We ran r2SCAN meta-GGA on Cu5Sn (space group C2/m, monoclinic) and found that its elastic constant (C46) is -3.2 GPa.
We ran r2SCAN meta-GGA on InSn5 (space group P-1, triclinic) and found that its elastic constant (C11) is 81.4 GPa, its elastic constant (C12) is 35.8 GPa, its elastic constant (C13) is 39.2 GPa, its elastic constant (C22) is 86.6 GPa, its elastic constant (C23) is 31.8 GPa and its elastic constant (C33) is 81.2 GPa.
When Ba4Pt2Ga3 (space group C2/m) is calculated with r2SCAN meta-GGA, the elastic constant (C46) is -5.7 GPa.
We ran r2SCAN+rVV10 on 1T-ZrS2 and found that its elastic constant (C11) is 143 GPa, its elastic constant (C12) is 28.5 GPa, its elastic constant (C13) is 8.5 GPa, its elastic constant (C33) is 36.7 GPa, its elastic constant (C44) is 9.9 GPa and its elastic constant (C14) is -2.9 GPa.
We ran r2SCAN+U on Ce2Ta2O7Cl2 (space group C2/m) and found that its elastic constant (C11) is 176 GPa, its elastic constant (C12) is 68.2 GPa, its elastic constant (C13) is 109 GPa, its elastic constant (C22) is 332 GPa, its elastic constant (C23) is 88.4 GPa and its elastic constant (C33) is 234 GPa.
When AgMnAuO4 (space group Imma, orthorhombic) is calculated with r2SCAN+U, the elastic constant (C11) is 212 GPa, the elastic constant (C12) is 69.2 GPa, the elastic constant (C13) is 83.4 GPa, the elastic constant (C22) is 182 GPa, the elastic constant (C23) is 132 GPa and the elastic constant (C33) is 192 GPa.
We ran r2SCAN meta-GGA on BaYPt2P2 (space group P-3m1, trigonal) and found that its elastic constant (C11) is 201 GPa, its elastic constant (C12) is 110 GPa, its elastic constant (C13) is 56.0 GPa, its elastic constant (C33) is 143 GPa, its elastic constant (C44) is 39.9 GPa and its elastic constant (C14) is 6.1 GPa.
We ran r2SCAN meta-GGA on Nb3S5 (space group P1) and found that its elastic constant (C45) is -1.4 GPa, its elastic constant (C46) is 8.4 GPa and its elastic constant (C56) is -1.0 GPa.
We ran r2SCAN+rVV10 on Tl2Cu2Hf3Se8 (space group C2/m, monoclinic) and found that its elastic constant (C44) is 32.9 GPa, its elastic constant (C55) is 11.5 GPa, its elastic constant (C66) is 22.6 GPa, its elastic constant (C15) is -0.9 GPa, its elastic constant (C25) is 2.2 GPa and its elastic constant (C35) is 6.9 GPa.
When C5H5ClCuN3O2 (space group P21/c) is calculated with r2SCAN+rVV10, the elastic constant (C46) is -2.4 GPa.
When V5CrAl2 (space group I4/mmm, tetragonal) is calculated with r2SCAN meta-GGA, the elastic constant (C11) is 291 GPa, the elastic constant (C12) is 85.0 GPa, the elastic constant (C13) is 104 GPa, the elastic constant (C33) is 228 GPa, the elastic constant (C44) is 107 GPa and the elastic constant (C66) is 110 GPa.
When Ba4Bi2O9 (space group P-1, triclinic) is calculated with r2SCAN meta-GGA, the elastic constant (C24) is -18.5 GPa, the elastic constant (C25) is -6.6 GPa, the elastic constant (C26) is -6.7 GPa, the elastic constant (C34) is -15.2 GPa, the elastic constant (C35) is -12.7 GPa and the elastic constant (C36) is -0.2 GPa.